r2SCAN predicts that the (11-20) surface of AgBPdPt (R3m) (4.6-Å-thick slab) has a density of states within about 0.2 eV of the Fermi level of 0.399 states/eV per atom.
HSE06 + spin-orbit coupling predicts that holes in eulytine-type bismuth germanate has a Seebeck coefficient at 600 K (doping 1e+18 per cm³) of 722 μV/K, a Seebeck coefficient at 600 K (doping 1e+19 per cm³) of 524 μV/K, a Seebeck coefficient at 600 K (doping 1e+20 per cm³) of 326 μV/K and a Seebeck coefficient at 600 K (doping 1e+21 per cm³) of 134 μV/K.
r2SCAN predicts that InScTi2 (Ama2) has a states at the Fermi level of 0.44 per eV per atom.
r2SCAN gives TaTe5 (Cmcm) a density of 6.74 g/cm³, an energy above competing phases of 53 meV/atom, a cohesive energy of 3.39 eV/atom and a states at Fermi level of 0.35 per eV per atom.